Calculated properties

We ran r2SCAN on triclinic LaSeO$_{3}$F (space group P$\bar{1}$, no. 2) and found that its volume of the unit cell is 233.8 Å³ and its number of atoms in the cell is 12.
We ran PBE on tetragonal TiSi$_{2}$C$_{3}$ (space group I$\bar{4}$m2, no. 119) and found that its volume of the unit cell is 136.9 Å³ and its number of formula units Z is 2.
When CsUAuTe3 (space group Cmcm) is calculated with SevenNet-0 (machine-learned potential), the volume of the unit cell is 909.9 Å³ and the number of formula units Z is 4.
We ran PBEsol on CdGeS2 (space group P4/mmm) and found that its volume of the unit cell (4 atoms) is 77.58 Å³ and its volume per atom is 19.39 Å³.
We ran r2SCAN on Ca2RhPt3Sb4 (space group P-4m2) and found that its volume of the unit cell (Z = 1) is 223.8 Å³ and its volume per atom is 22.38 Å³.
When trigonal ordered Cd$_{0.125}$Zn$_{0.875}$O (space group P3m1, no. 156) is calculated with r2SCAN+D3(BJ), the volume of the unit cell (16 atoms) is 194.8 Å³.
When Ca2Pt3Rh (space group R-3m) is calculated with r2SCAN+SOC, the volume of the unit cell (hexagonal axes, Z = 3) is 329.2 Å³.
We ran r2SCAN on cubic InCr$_{2}$O$_{4}$ (space group Fd$\bar{3}$m, no. 227) and found that its volume of the unit cell (56 atoms) is 654.6 Å³ and its volume per atom is 11.69 Å³.
We ran optB88-vdW on B20 chromium monosilicide and found that its volume of the unit cell is 97.52 Å³, its number of atoms in the cell is 8 and its volume per atom is 12.19 Å³.
When monoclinic Ag$_{2}$InGe (space group P2$_{1}$/m, no. 11) is calculated with r2SCAN, the volume of the unit cell (80 atoms) is 1622 Å³.
We ran r2SCAN on theta-TaN (space group P-6m2) and found that its volume of the unit cell is 21.56 Å³ and its number of atoms in the cell is 2.
We ran r2SCAN on tetragonal La$_{2}$Pt$_{4}$Sn$_{3}$As (space group P$\bar{4}$m2, no. 115) and found that its volume of the unit cell is 221.9 Å³, its number of formula units Z is 1 and its volume per atom is 22.19 Å³.
We ran PBE on trigonal Al$_{3}$P$_{2}$As (space group P3m1, no. 156) and found that its volume of the unit cell is 130.7 Å³ and its number of formula units Z is 1.
When monoclinic ordered Sc$_{0.4}$In$_{0.2}$Ga$_{0.4}$N (space group Cm, no. 8) is calculated with PBE, the volume of the unit cell is 224.6 Å³ and the number of atoms in the cell is 20.
We ran r2SCAN on Zr4InGeN2 (space group P-6m2) and found that its volume of the unit cell (8 atoms) is 133.4 Å³ and its volume per atom is 16.67 Å³.
When cubic Pt$_{2}$CuGa (space group Fm$\bar{3}$m, no. 225) is calculated with BEEF-vdW, the volume of the unit cell is 233.7 Å³, the number of formula units Z is 4 and the volume per atom is 14.61 Å³.
We ran MACE-MPA-0 (machine-learned potential) on trigonal KNa$_{2}$Nb$_{3}$O$_{9}$ (space group P3m1, no. 156) and found that its volume of the unit cell is 199.7 Å³ and its number of atoms in the cell is 15.
When cubic trimanganese silicide (space group Fm$\bar{3}$m, no. 225) is calculated with PET-OMat-S (machine-learned potential), the volume of the unit cell (Z = 4) is 177.4 Å³.
We ran r2SCAN on InAlNSb (space group P-4m2) and found that its volume of the unit cell is 160.9 Å³ and its number of formula units Z is 2.
When rhombohedral antimony telluride (space group R$\bar{3}$m, no. 166) is calculated with PBE+D3, the volume of the unit cell (hexagonal axes, Z = 3) is 492.3 Å³.
When orthorhombic KLuCuS$_{3}$ (space group Cmcm, no. 63) is calculated with r2SCAN, the volume of the unit cell (24 atoms) is 549.4 Å³.
We ran r2SCAN on Mg5In4Al (space group P4/mmm) and found that its volume of the unit cell (10 atoms) is 219.5 Å³.
We ran r2SCAN on orthorhombic CdBeSe$_{2}$ (space group Pmn2$_{1}$, no. 31) and found that its volume of the unit cell (Z = 2) is 178.2 Å³.
We ran r2SCAN+rVV10 on tetragonal CdPd$_{3}$S$_{4}$ (space group P4$_{2}$/m, no. 84) and found that its volume of the unit cell (16 atoms) is 299.5 Å³.
When tetragonal CaCu$_{2}$(BO$_{3}$)$_{2}$ (space group I$\bar{4}$2m, no. 121) is calculated with r2SCAN, the volume of the unit cell (44 atoms) is 499.8 Å³.
When rhombohedral MnZrO$_{3}$ (space group R3c, no. 161) is calculated with PBE (remark: not the ground state), the volume of the unit cell (hexagonal axes) is 372.1 Å³, the number of formula units Z is 6 and the volume per atom is 12.40 Å³.
When tetragonal CsKMg$_{2}$As$_{2}$ (space group P4mm, no. 99) is calculated with ωB97X, the volume of the unit cell is 178.6 Å³ and the number of formula units Z is 1.
When Sc2VC2 (space group P-3m1) is calculated with r2SCAN, the volume of the unit cell (Z = 1) is 66.85 Å³.
When orthorhombic PtSn$_{4}$ (space group Ccce, no. 68) is calculated with PBE, the volume of the unit cell is 492.9 Å³, the number of formula units Z is 4 and the volume per atom is 24.64 Å³.
We ran r2SCAN on tetragonal ScMgZr$_{2}$C (space group P4/mmm, no. 123) and found that its volume of the unit cell (Z = 1) is 97.05 Å³.
When ZrTiNi2Sn2 (space group P-4m2) is calculated with PET-OMAD-S (machine-learned potential), the volume of the unit cell (6 atoms) is 106.7 Å³.
We ran HSE06 on orthorhombic ordered AlAs$_{0.75}$Sb$_{0.25}$ (space group I2$_{1}$2$_{1}$2$_{1}$, no. 24) and found that its volume of the unit cell is 779.0 Å³ and its number of atoms in the cell is 32.